Calculated properties

compound & symmetry & system & theory & calculated energy gap [eV] & experiment \\
\hline
rock-salt NbC & Fm3̄m, #225 & +1.5% [001] uniaxial strain, lateral dimensions fixed & DFT-PBEsol & 0.00 & unstrained NbC (NaCl type, Fm-3m): band gap = 0 eV (a metal, no gap) \\